DFT results

NdBi2CuO4Cl2 (I-4m2) by DFT-HSE06 -> unit cell volume 359.2 Å³, number of atoms in the cell 20